First-principles data

When rhombohedral chromium silicon telluride (CrSiTe₃) (No. 148) is calculated with r2SCAN+rVV10, the magnitude of the Cr spin magnetic moment with spin-orbit coupling is 3.21 μ_B and the net spin moment μS from a spin-orbit calculation is 3.01 μB per formula unit. We ran r2SCAN+rVV10 on monoclinic rubidium cerium titanium selenide RbCeTiSe₄ (No. 11) and found that its average volume of rubidium atoms by Bader partitioning is 29.0 Å³, its average volume of cerium atoms by Bader partitioning is 21.6 Å³, its average volume of titanium atoms by Bader partitioning is 10.7 Å³ and its average volume of selenium atoms by Bader partitioning is 38.1 Å³. We ran DFT (LDA) on rhombohedral CaTlSeCl (No. 160) (lattice fixed to that of CaTlSeBr) and found that its lowest zone-center optical phonon frequency (negative if imaginary) is 59.24 cm-1. When rhombohedral Sc-Ir-Pd-Ag compound Sc₄IrPd₂Ag (No. 166) is calculated with DFT (r2SCAN), the Sc 3d projected DOS at the Fermi level (states/eV per Sc atom) is 0.54, the Ir 5d projected DOS at the Fermi level (states/eV per Ir atom) is 0.22, the Pd 4d projected DOS at the Fermi level (states/eV per Pd atom) is 0.20 and the Ag 4d projected DOS at the Fermi level (states/eV per Ag atom) is 0.053. When hexagonal lanthanum oxyselenide (La₂O₂Se) (No. 194) is calculated with r2SCAN shifted to the HSE06 gap, the direct absorption onset at α = 1 μm⁻¹ is 3.61 eV, the theoretical onset–gap separation (E_onset − E_gap) is 0.41 eV, the direct absorption onset at α = 10 μm⁻¹ is 4.25 eV, the direct-transition absorption coefficient α(589 nm) is 0.00 per μm and the ideal solar conversion efficiency of a 0.5 micron thick PV cell without phonon-assisted absorption is 0.9 %. We ran DFT (r2SCAN) on orthorhombic holmium iron boride Ho₃FeB₇ (100) (No. 63) (terminated by Ho₃FeB₇ over Ho₃FeB₇) (remark: 4f moments left out) and found that its on-site magnetic moment μ of the outermost Fe atoms is 2.15 μ_B. When monoclinic C₈H₁₂CuN₄O₆V₂ (No. 14) is calculated with r2SCAN+rVV10, the formation enthalpy is -0.65 eV/atom. We ran DFT (r2SCAN) on Li3FeH7 (Cm) and found that its electron m* at 10° relative to the a–b plane normal is 0.89 mₑ, its electron effective mass along a direction 10° from [100] is 1.8 mₑ and its electron effective mass along b is 3.1 mₑ. We ran DFT (r2SCAN) on tetragonal Rh-Zn-In compound Rh₄ZnIn₃ (No. 123) and found that its principal component of the electric field gradient at the zinc site is 0.24 ×10²¹ V/m², its Zn-site field-gradient asymmetry parameter is 0.00, its modulus of the zinc nuclear quadrupole coupling e²Qq/h is 0.702 MHz and its highest nuclear quadrupole resonance frequency of zinc is 0.211 MHz. When p-type carriers in monoclinic Ir-Bi compound IrBi₂ (No. 14) is calculated with HSE06+SOC, the thermopower S with 1e+18 carriers/cm³ at 600 K is 23 μV K⁻¹, the thermopower S with 1e+19 carriers/cm³ at 600 K is 109 μV K⁻¹, the thermopower S with 1e+20 carriers/cm³ at 600 K is 216 μV K⁻¹ and the thermopower S with 1e+21 carriers/cm³ at 600 K is 94 μV K⁻¹. When Hg substituting for Zn (site 2 of 2) in Zn3Ta2O8 (C2/c) (1 in 6) is calculated with WC (remark: doubtful: it includes the strain energy of another functional's geometry), the ΔE_sub is 2.35 eV. We ran SOGGA11 on hexagonal Ba-Pt-Ni compound BaPt₃Ni₂ (No. 191) and found that its density of states N(E) averaged over approximately EF ± 0.4 eV is 1.183 states/eV per atom. When C4H6N6O (Cc) is calculated with r2SCAN+rVV10, the H–O nearest-neighbor distance is 0.98 Å, the H–N nearest-neighbor distance is 1.05 Å, the C–H nearest-neighbor distance is 1.08 Å and the C–N nearest-neighbor distance is 1.31 Å. When rhombohedral Al₃O₃N (No. 166) is calculated with DFT (r2SCAN), the mh (∥ ab) is 1.4 mₑ and the mh* along c is 3.8 mₑ. When orthorhombic PbGeTeSe (No. 31) is calculated with HSE06 with spin-orbit coupling, the conduction-band-edge spin splitting calculated with HSE06 is 2 meV, the HSE06 band gap including spin-orbit coupling is 0.76 eV, the HSE06 spin-splitting energy ΔE at the VBM is 60 meV, the difference between the minimum direct gap and the fundamental gap (HSE06+SOC) is 0.12 eV and the HSE06 VBM valley splitting is 0.000 meV. We ran DFT (r2SCAN) on Y2Ir4CuGa3 (P-4m2) and found that its reflectivity at 450 nm is 52 %, its reflectivity at 550 nm is 55 %, its reflectivity at 633 nm is 56 % and its reflectivity at 650 nm is 57 %. We ran DFT (r2SCAN) on monoclinic Mg-Ag-Ga compound MgAg₅Ga₆ (No. 12) and found that its number of electrons in occupied 4d states per Ag atom is 9.8, its EF-referenced center of mass of the occupied Ag 4d partial DOS is -5.29 eV, its number of electrons in occupied 4s states per Ga atom is 1.3, its EF-referenced center of mass of the occupied Ga 4s partial DOS is -6.12 eV, its number of electrons in occupied 4p states per Ga atom is 2.3 and its EF-referenced center of mass of the occupied Ga 4p partial DOS is -3.63 eV. We ran DFT (PBEsol) on orthorhombic InGa₃AsBi₃ (No. 38) ((001) in-plane biaxial strain of +1%) and found that its strain energy Es is 1.131 meV per atom and its average in-plane normal stress (+ tensile, − compressive) is 0.537 GPa. When monoclinic scandium telluride ScTe₅ (No. 8) is calculated with r2SCAN+rVV10, the optical dielectric constant (real part, 633 nm) is 9.3 and the imaginary dielectric function ε2(633 nm) is 20. When BaRu(BO3)2 (R-3) is calculated with DFT (r2SCAN), the theoretical Eg^dir is 0.55 eV. We ran r2SCAN+rVV10 on monoclinic C₂H₆Br₂S (No. 14) and found that its effective mass of electrons is 5.10 mₑ. When Al at the Zn position (AlZn) in tetragonal magnesium mercury zinc sulfide Mg₂HgZnS₄ (No. 121) (under the most favorable growth conditions for the defect) is calculated with r2SCAN with HSE06 band edges (remark: further charges may be stable), the formation energy ΔEf with the Fermi level at the center of the bandgap is -0.35 eV. When tetragonal ordered MgSe₀.₅Te₀.₅ (No. 122) is calculated with TASK, the theoretical bandgap is 4.45 eV. We ran DFT (r2SCAN) on Sr2Pd2Zn (C2/c) (remark: metallic, and in good metals electrons carry most of the heat) and found that its B/G ratio is 2.31, its longitudinal wave velocity is 3.67 km s⁻¹, its S-wave velocity VS is 1.92 km s⁻¹, its mean sound velocity vm is 2.15 km s⁻¹, its T_Debye is 222 K and its minimum lattice thermal conductivity is 0.50 W/m-K.